DFT results

Calculations on In3GaP3As in Pm, monoclinic ((001)-plane biaxial strain: -2.25%) with hybrid DFT (HSE06) yield a lattice constant a of 5.713 Å, a lattice constant b of 4.030 Å, a lattice constant c of 8.405 Å, a density of 4.994 g/cm³, a mean distance to the nearest neighbour of 2.455 Å and a shortest distance from In to its first shell of neighbours of 2.512 Å.

With DFT (PBEsol), we obtain for Co2NiCuAl4 in Pmm2 a lattice constant a of 2.833 Å, a lattice constant b of 4.063 Å, a lattice constant c of 8.165 Å, a density of 6.150 g/cm³, a mean distance to the nearest neighbour of 2.455 Å and a mean distance from Al to its 8 nearest neighbours of 2.481 Å.